DFT results

r2SCAN gives hexagonal Cs2NaGaF6 an ab-plane effective electron mass of 0.51 m0 and an electron effective mass along [001] of 0.50 m0. r2SCAN+U gives the magnesium cobalt iron oxide MgCoFe4O8 (space group R3m, #160) an ab-plane effective electron mass of 1.9 m0 and an electron effective mass along [001] of 8.4 m0. r2SCAN+U predicts that BaBe2MnF8 (space group C2/m) has an electron effective mass m* along a direction tilted 20° from the reciprocal axis a* of 0.57 m0, a m_e*[010] of 0.59 m0 and an electron effective mass in a direction tilted 20 degrees from the c axis of 0.66 m0. r2SCAN predicts that the sodium lead neptunium oxide Na2PbNpO6 (space group P2_1/c, #14) has a m_e*[010] of 1.1 m0, an electron m* (∥ a) of 1.6 m0 and an effective electron mass along c* of 34 m0. r2SCAN predicts that Sr2Cu(HSeO3)2(SeO3)2 (space group P-1, #2) has an electron m* (∥ a) of 3.7 m0. r2SCAN predicts that the strontium platinum neptunium oxide Sr2PtNpO6 (space group C2/m, #12) has a m_e*[010] of 1.2 m0 and an electron effective mass along [001] of 1.3 m0. r2SCAN+rVV10 gives Cs2AuBr (space group P4/mmm) an ab-plane effective electron mass of 0.43 m0 and an electron effective mass along [001] of 0.38 m0. r2SCAN predicts that Cd2Si2As3P (space group C2, #5) has an electron effective mass along a direction 11° from the reciprocal axis c* of 0.18 m0, a m_e*[010] of 0.19 m0 and a conduction-band effective mass at 11° from the a axis of 0.24 m0. r2SCAN+rVV10 gives C15H14N2O2S (space group P-1) an electron m* (∥ a) of 4.4 m0 and a m_e*[010] of 30 m0. r2SCAN+rVV10 predicts that C10H10F2O4S2 (space group P-1) has a conduction-band effective mass at 20° from the a axis of 2.7 m0 and a m_e* at 20° from the (010) plane normal of 3.9 m0. r2SCAN predicts that ZrO(SeO4) (space group C2/c, #15) has an electron effective mass m* along a direction tilted 6° from the reciprocal axis a* of 0.47 m0, a m_e*[010] of 1.1 m0 and an electron effective mass in a direction tilted 6 degrees from the c axis of 2.6 m0. r2SCAN+U+rVV10 gives V2OF7 (space group Cm) an electron effective mass along [001] of 3.7 m0 and a m_e*[010] of 40 m0. r2SCAN+U+rVV10 gives InTiVI6 (space group C2) an electron effective mass along a direction 2° from the reciprocal axis c* of 3.5 m0, a conduction-band effective mass at 2° from the a axis of 4.6 m0 and a m_e*[010] of 11 m0. r2SCAN+rVV10 predicts that the indium aluminum iodide InAlI4 (space group P2_1/m, #11) has a m_e*[010] of 0.65 m0, a conduction-band effective mass at 20° from the a axis of 2.9 m0 and an electron effective mass at 6° from [101] of 6.1 m0. r2SCAN+rVV10 gives Cs5I3Br2 (space group C2/m) an electron effective mass in a direction tilted 5 degrees from the c axis of 0.37 m0 and a conduction-band effective mass normal to that direction of 0.38 m0. r2SCAN predicts that Ag2GeSiS4 (space group Pmn2_1, #31) has an electron effective mass along [001] of 0.41 m0, an electron m* (∥ a) of 0.69 m0 and a m_e*[010] of 2.7 m0. r2SCAN+rVV10 predicts that GeP2 (space group Pbam, #55) has an electron effective mass along [001] of 0.13 m0, a m_e*[010] of 1.1 m0 and an electron m* (∥ a) of 1.7 m0. r2SCAN predicts that Ag3SbI2F6 (space group C2/m) has an electron effective mass at 20° from [101] of 0.38 m0, a m_e*[010] of 0.40 m0 and an electron effective mass at 32° from [10−1] of 0.50 m0. r2SCAN predicts that Ca2OsIO6 (space group C2/m, #12) has a conduction-band effective mass at 5° from the a axis of 0.65 m0, an electron effective mass along a direction 5° from the reciprocal axis c* of 3.6 m0 and a m_e*[010] of 4.2 m0. r2SCAN+rVV10 predicts that Rb3SmTb2S6 (space group C2/m) has an electron m* (∥ a) of 0.49 m0, a m_e*[010] of 0.49 m0 and an effective electron mass along c* of 0.68 m0. r2SCAN gives the potassium titanium tin oxide K2TiSnO4 (space group Pmmn, #59) an electron m* (∥ a) of 0.61 m0, an electron effective mass along [001] of 1.1 m0 and a m_e*[010] of 17 m0. r2SCAN gives the sodium yttrium osmium oxide NaY2OsO6 (space group P2_1/c, #14) a m_e*[010] of 4.0 m0, a conduction-band effective mass at 7° from the a axis of 7.1 m0 and an electron effective mass along a direction 7° from the reciprocal axis c* of 14 m0. r2SCAN+rVV10 gives the scandium aluminum chloride ScAlCl6 (space group C2, #5) a m_e*[010] of 4.4 m0, a conduction-band effective mass at 4° from the a axis of 4.5 m0 and an electron effective mass along a direction 4° from the reciprocal axis c* of 22 m0. r2SCAN+rVV10 gives the thallium cerium neptunium selenide Tl3Ce2NpSe6 (space group C2/m, #12) a conduction-band effective mass at 6° from the a axis of 11 m0, a m_e*[010] of 14 m0 and an electron effective mass along a direction 6° from the reciprocal axis c* of 17 m0.